We ran DFT (r2SCAN) on GaAl2N3 [Cc] and found that its Miller's delta is 0.027 pm/V.